First-principles data

Within r2SCAN, NbMnCoPt (Pmmm) is found to have a magnitude of e²qQ/h at the Mn site of 10.5 MHz and a max. NQR freq. (Mn) of 3.11 MHz.

Within r2SCAN+U, Bi11Co2O20 (P1) is found to have an electron occupation of the 2p subshell per oxygen atom of 5.0 and a normalized first moment of the occupied O 2p projected density of states about the VBM of -2.54 eV.

Within r2SCAN, Pd2Ga3 (P-3m1) is found to have a R at λ = 450 nm of 55 %, a R at λ = 550 nm of 57 %, a R at λ = 633 nm of 55 % and a R at λ = 650 nm of 54 %.

Within r2SCAN, MgHfGa2 (P4/mmm) is found to have a formation energy from the elements of -0.36 eV atom⁻¹.

Within HSE06, BaSrAu3Al4As (Pmm2) (superlattice with a 1 + 1 repeat) is found to have a DOS within ~0.4 eV of E_F of 0.395 states/eV per atom.

cubic TaIr3(110)/cubic BAs(110) was studied in r2SCAN+rVV10, where its minimum interfacial distance equals 2.04 angstrom and its interface dipole potential step ΔV equals -0.38 eV.

amorphous SiAlOx (Si:Al = 80:20) was studied in r2SCAN+rVV10 (remark: a learned potential made the glass), where its Cahill-Pohl lower limit to the thermal conductivity at room temperature equals 1.1 W/(m K), its κ_min (Cahill-Pohl, high-T limit) equals 1.2 W/(m K), its compressional wave velocity equals 6.10 km s⁻¹ and its transverse sound velocity equals 3.56 km s⁻¹.

Rh5Ir2Zn (I4/mmm) was studied in r2SCAN, where its resistivity–mean free path product along the worst axis equals 9.05 ×10⁻¹⁶ Ω m².

double-layer TaTe4Br was studied in r2SCAN+rVV10 (remark: this method failed a lab check: work of separation), where its work of separation W_sep equals 0.308 J/m^2.

rubidium sesquioxide (Fdd2) was studied in r2SCAN, where its computed E_g equals 0.00 eV.

Within r2SCAN shifted to the HSE06 gap, Ag2HgSnF8 (P2/m) is found to have an index of refraction at 589 nm along a principal axis tilted 43° from a of 1.58, a refractive index n_b at 589 nm of 1.63 and a refractive index at 46° from [001] at a wavelength of 589 nm of 1.71.

Within r2SCAN, SrScNpO6 (P-31c) is found to have an average Sr Bader charge of 1.70 e, an average Sc Bader charge of 2.09 e, an average Np Bader charge of 2.90 e and an average O Bader charge of -1.12 e.